DFT results

When GaSc<sub>2</sub>KO<sub>5</sub> [P6<sub>3</sub>/mmc, hexagonal] is calculated with DFT-HSE06, the magnetic moment is 0.00 μB per atom.

When Be<sub>3</sub>Fe [P4/mmm, tetragonal] (-1.6% [110] uniaxial strain) is calculated with r2SCAN+SOC (remark: not the ground state), the magnetic moment is 0.00 μB per atom.

When Nb2NiAl3 [R-3m] is calculated with r2SCAN+rVV10, the magnetic moment is 0.00 μB per atom.

When C8H9CoNO6 [P-1] is calculated with r2SCAN+rVV10, the magnetic moment is 0.00 μB per atom.

We ran DFT-r2SCAN on GaInZn<sub>3</sub>N<sub>4</sub> [R3m, rhombohedral] and found that its magnetic moment is 0.00 μB per atom.

We ran DFT-r2SCAN on Fe<sub>4</sub>Hf<sub>5</sub>Sc [P4/mmm, tetragonal] and found that its magnetic moment is 0.33 μB per atom.

When ZnCrTa [R-3m, rhombohedral] is calculated with DFT-r2SCAN, the magnetic moment is 0.14 μB per atom.

When AuCuBaO<sub>4</sub> [C2/c, monoclinic] is calculated with DFT-HSE06, the magnetic moment is 0.00 μB per atom.

When Co3Ni [Pm-3m] is calculated with DFT-r2SCAN, the magnetic moment is 1.57 μB per atom.

When Mn3Fe3Co2Ni2 [P4mm] (-1.5% biaxial strain in the (001) plane) is calculated with DFT-PBEsol (remark: doubtful), the magnetic moment is 0.72 μB per atom.

We ran r2SCAN+U on PaNi<sub>2</sub>Rb<sub>3</sub>O<sub>6</sub> [C2/m, monoclinic] and found that its magnetic moment is 0.33 μB per atom.

When HgAuLu<sub>2</sub> [Fm-3m, cubic] is calculated with DFT-r2SCAN, the magnetic moment is 0.00 μB per atom.

When PdZr<sub>4</sub>Ge [P4/mcc, tetragonal] is calculated with DFT-r2SCAN, the magnetic moment is 0.00 μB per atom.

We ran DFT-PBEsol on Rb4MoS4 [P-43m] (+1.2% shear strain between [110] and [001]) and found that its magnetic moment is 0.22 μB per atom.

When VZn<sub>2</sub>BiO<sub>6</sub> [Pnma, orthorhombic] is calculated with DFT-r2SCAN, the magnetic moment is 0.00 μB per atom.

When CoFe (Pm-3m) is measured, the saturation moment per atom is 2.35 μB (CuZn type, 0 K, ordered state). When CoFe [Pm-3m] is calculated with PBEsol+SOC, the magnetic moment is 2.21 μB per atom.